Simulation summary

DFT (r2SCAN) gives Nd4S12Si3 [R3c, rhombohedral] a single-axis rms displacement u_rms (Nd, 0 K) of 0.040 Å, a single-axis rms displacement u_rms (Si, 0 K) of 0.048 Å and a single-axis rms displacement u_rms (S, 0 K) of 0.054 Å.
DFT (r2SCAN) gives Cu3Si [Pmmn, orthorhombic] a single-axis rms displacement u_rms (Cu, 0 K) of 0.044 Å and a single-axis rms displacement u_rms (Si, 0 K) of 0.050 Å.
DFT (r2SCAN) gives AgGa5S4Se4 [P-42m, tetragonal] a single-axis rms displacement u_rms (Ag, 0 K) of 0.052 Å, a single-axis rms displacement u_rms (Ga, 0 K) of 0.044 Å, a single-axis rms displacement u_rms (Se, 0 K) of 0.045 Å and a single-axis rms displacement u_rms (S, 0 K) of 0.051 Å.
DFT (r2SCAN) gives CrCuS3Sr [P21/m, monoclinic] a single-axis rms displacement u_rms (Sr, 0 K) of 0.044 Å, a single-axis rms displacement u_rms (Cu, 0 K) of 0.050 Å, a single-axis rms displacement u_rms (Cr, 0 K) of 0.042 Å and a single-axis rms displacement u_rms (S, 0 K) of 0.050 Å.
DFT (r2SCAN) predicts that half-Heusler MgNiBi [F-43m] has a single-axis rms displacement u_rms (Mg, 0 K) of 0.059 Å, a single-axis rms displacement u_rms (Ni, 0 K) of 0.046 Å and a single-axis rms displacement u_rms (Bi, 0 K) of 0.032 Å.
DFT (r2SCAN) predicts that TmCuB5O10 [Ibam] has a single-axis rms displacement u_rms (Tm, 0 K) of 0.030 Å, a single-axis rms displacement u_rms (Cu, 0 K) of 0.041 Å, a single-axis rms displacement u_rms (B, 0 K) of 0.051 Å and a single-axis rms displacement u_rms (O, 0 K) of 0.056 Å.
DFT (r2SCAN) gives monazite-type LaO4V a single-axis rms displacement u_rms (La, 0 K) of 0.035 Å, a single-axis rms displacement u_rms (V, 0 K) of 0.038 Å and a single-axis rms displacement u_rms (O, 0 K) of 0.063 Å.
DFT (r2SCAN) predicts that Ni2Si [Pnma, orthorhombic] has a single-axis rms displacement u_rms (Ni, 0 K) of 0.041 Å and a single-axis rms displacement u_rms (Si, 0 K) of 0.048 Å.
r2SCAN+rVV10 gives BeHg3Te4 [P-43m, cubic] a single-axis rms displacement u_rms (Hg, 0 K) of 0.047 Å, a single-axis rms displacement u_rms (Be, 0 K) of 0.076 Å and a single-axis rms displacement u_rms (Te, 0 K) of 0.041 Å.
DFT (r2SCAN) predicts that O2Zr [Pnma, orthorhombic] has a single-axis rms displacement u_rms (Zr, 0 K) of 0.032 Å and a single-axis rms displacement u_rms (O, 0 K) of 0.052 Å.
r2SCAN+U predicts that MnO5Te2 [Pbcn, orthorhombic] has a single-axis rms displacement u_rms (Mn, 0 K) of 0.045 Å, a single-axis rms displacement u_rms (Te, 0 K) of 0.036 Å and a single-axis rms displacement u_rms (O, 0 K) of 0.065 Å.
DFT (r2SCAN) predicts that BiInO3 [R-3, rhombohedral] has a single-axis rms displacement u_rms (Bi, 0 K) of 0.033 Å, a single-axis rms displacement u_rms (In, 0 K) of 0.034 Å and a single-axis rms displacement u_rms (O, 0 K) of 0.060 Å.
r2SCAN+rVV10 gives AlCr4CuTe8 [F-43m, cubic] a single-axis rms displacement u_rms (Cu, 0 K) of 0.050 Å, a single-axis rms displacement u_rms (Al, 0 K) of 0.052 Å, a single-axis rms displacement u_rms (Cr, 0 K) of 0.044 Å and a single-axis rms displacement u_rms (Te, 0 K) of 0.037 Å.
DFT (r2SCAN) gives defect chalcopyrite CdAl2S4 [I-4] a single-axis rms displacement u_rms (Cd, 0 K) of 0.046 Å, a single-axis rms displacement u_rms (Al, 0 K) of 0.052 Å and a single-axis rms displacement u_rms (S, 0 K) of 0.053 Å.
r2SCAN+rVV10 predicts that As2K2Pt [Cmcm, orthorhombic] has a single-axis rms displacement u_rms (K, 0 K) of 0.067 Å, a single-axis rms displacement u_rms (Pt, 0 K) of 0.041 Å and a single-axis rms displacement u_rms (As, 0 K) of 0.048 Å.
DFT (r2SCAN) predicts that Co5NiS8 [F-43m, cubic] has a single-axis rms displacement u_rms (Ni, 0 K) of 0.042 Å, a single-axis rms displacement u_rms (Co, 0 K) of 0.039 Å and a single-axis rms displacement u_rms (S, 0 K) of 0.045 Å.